VGa [P4/mmm] / r2SCAN / unit-cell volume (Z = 1): 27.98 Å³
AgPd(IO<sub>3</sub>)<sub>3</sub> [P-1] / PBEsol (remark: it relaxed far from the starting structure) / unit-cell volume (Z = 2): 442.4 Å³
B<sub>2</sub>S<sub>2</sub>O<sub>9</sub> [C2] / HSE06+D3 / unit-cell volume (Z = 2): 281.4 Å³
HfZr<sub>3</sub>N<sub>4</sub> [P-6m2] / MACE-MPA-0 (machine-learned potential) / unit-cell volume: 96.92 Å³ / number of formula units Z: 1
NiBe<sub>2</sub> [P6<sub>4</sub>22] / r2SCAN / unit-cell volume: 76.68 Å³ / number of atoms in the cell: 9
cubic silver tungstate / LDA / unit-cell volume (56 atoms): 758.2 Å³
BaAg<sub>2</sub>Au<sub>2</sub>Sb<sub>2</sub> [R-3m] / r2SCAN / unit-cell volume (hexagonal axes): 515.8 Å³ / number of formula units Z: 3
CdO [R3m] / LDA / unit-cell volume (hexagonal axes): 281.8 Å³ / number of atoms in the cell: 18 / volume per atom: 15.66 Å³
CaMgH [P4/nmm] / r2SCAN / unit-cell volume (6 atoms): 125.5 Å³
Y<sub>2</sub>MoO<sub>7</sub> [Immm] / r²SCAN+rVV10 / unit-cell volume (Z = 2): 251.8 Å³
B2 ScCu [Pm-3m] / PBEsol / unit-cell volume (Z = 1): 33.05 Å³ / volume per atom: 16.53 Å³
Zr2TaTc2C3 [I4/mmm] / r2SCAN / unit-cell volume (Z = 2): 206.1 Å³ / volume per atom: 12.88 Å³
In<sub>2</sub>AlN<sub>3</sub> [P6<sub>3</sub>mc] / optB88-vdW / unit-cell volume (Z = 2): 169.4 Å³
WMoN [P2/m] / r2SCAN / unit-cell volume (Z = 2): 72.03 Å³
3R beta-CuCNS / PBEsol / unit-cell volume (hexagonal axes, Z = 3): 198.6 Å³
Sc<sub>2</sub>FeGe<sub>2</sub> [C2/m] / r2SCAN / unit-cell volume (20 atoms): 349.4 Å³ / volume per atom: 17.47 Å³
ZnInGaSnN4 [Pm] / PBEsol / unit-cell volume (8 atoms): 107.4 Å³
Pd<sub>3</sub>S<sub>2</sub> [R32] / r²SCAN-L / unit-cell volume (hexagonal axes, 15 atoms): 263.3 Å³
NaAu<sub>3</sub>Hf<sub>3</sub>O<sub>8</sub> [R-3m] / r2SCAN / unit-cell volume (hexagonal axes): 677.7 Å³ / number of atoms in the cell: 45
Sn<sub>5</sub>Ge<sub>4</sub>Si [Cm] / LDA / unit-cell volume: 535.3 Å³ / number of formula units Z: 2
NaLaIn2Cl6 [R3] / r²SCAN0+SOC / unit-cell volume (hexagonal axes, Z = 3): 956.0 Å³ / volume per atom: 31.87 Å³
TiIrGe [P-6m2] / HSE06 / unit-cell volume: 44.41 Å³ / number of formula units Z: 1
TbNiSiH<sub>2</sub> [P6<sub>3</sub>/mmc] / r2SCAN / unit-cell volume: 111.8 Å³ / number of formula units Z: 2
Rb<sub>2</sub>AtI<sub>6</sub>Br [P1] / r²SCAN+rVV10 / unit-cell volume: 441.9 Å³ / number of formula units Z: 1